| compound | space group | method | result |
|---|---|---|---|
| BaIn | I4/mmm | r²SCAN | volume of the unit cell (16 atoms) 600.3 Å³ |
| BN | P$\bar{6}$m2 | DFT-LDA | unit cell volume 34.62 Å³; number of formula units Z 2 |
| Li$_{3}$CuTiSe$_{4}$ | P$\bar{4}$2m | r2SCAN+rVV10 | unit cell volume (9 atoms) 200.8 Å³ |
| Mo6SnPb | Pm-3 | r²SCAN | conventional cell volume (8 atoms) 134.9 Å³ |